First-principles data

| Compound | Symmetry | Theory | Cell volume V [Å³] | Number of atoms in the cell |
|---|---|---|---|---|
| ZnGaPS | Pmm2 | r2SCAN+rVV10 | 79.44 | 4 |